Calculated properties

As1 Cu1 O6 Rh1 [P$\bar{3}$1c], at 600 K / DFT (r2SCAN) / lattice thermal conductivity 3.9 W/(m K) / isotopically pure lattice thermal conductivity 3.9 W/(m K) / lattice thermal conductivity in 100 nm grains 3.5 W/(m K) / lattice thermal diffusivity 1.0 mm²/s / isochoric heat capacity 3.80 MJ/(m³ K) / heat capacity weighted anharmonic linewidth percent of frequency 4.4
C$_{14}$H$_{28}$CoN$_{2}$O$_{16}$P$_{4}$ [P$\bar{1}$] / r2SCAN+rVV10 / energy above hull 74 meV/atom / cohesive energy 4.68 eV/atom / density 1.84 g/cm³
H2 K1 S2 Tl1 [I4/m] / DFT (r2SCAN) / electron mass (in the ab plane) 0.37 m_e / electron mass (along c) 0.26 m_e
Cs1 Nb3 O10 Sr2 [P4/mmm] / r2SCAN+D3(BJ)-ATM / lowest optical phonon at the zone centre (negative if imaginary) -29.01 cm⁻¹ / mean electronic relative permittivity 4.289 / long-wavelength refractive index (mean over directions) 2.071 / birefringence (extraordinary less ordinary index) -0.133
Cs3 F9 Sr1 Zn2 [P$\bar{3}$m1] / DFT (r2SCAN) / distance to the next valence band 0.00 eV
Al1 Ca1 Y2 [Immm] / DFT (r2SCAN) / field gradient Vzz (Ca) 2.50 ×10²¹ V/m² / field gradient's asymmetry (Ca) 0.53 / quadrupole coupling size (Ca) 2.46 MHz / highest NQR line (Ca) 0.512 MHz / field gradient Vzz (Y) 9.41 ×10²¹ V/m² / field gradient's asymmetry (Y) 0.29
In1 Pd1 Sn1 [F$\bar{4}$3m] / DFT (r2SCAN) / energy of formation -0.44 eV per atom
hexagonal cadmium sulfide (10$\bar{1}$0)/tetragonal InGaSb$_{2}$(100) [zincblende (110)] interface / r2SCAN+rVV10 / work of separation 0.419 J/m² / shortest distance across 2.55 Å / interface dipole 0.391 eV